| Crystal | Symmetry | Functional | Result |
|---|---|---|---|
| La₂PdSiO₆ | P2₁/c | r2SCAN | volume of the unit cell (Z = 4) 571.6 Å³; volume per atom 14.29 Å³ |
| In₂B₂PSb₃ | R3m | GAM | unit-cell volume (hexagonal axes) 590.9 Å³; number of formula units Z 3; volume per atom 24.62 Å³ |
| Fe₄CoZn₅ | P4/mmm | PBEsol | volume of the unit cell (Z = 1) 119.4 Å³ |
| β-BaZrP₂O₈ | - | PBEsol | unit-cell volume (Z = 1) 179.3 Å³; volume per atom 14.95 Å³ |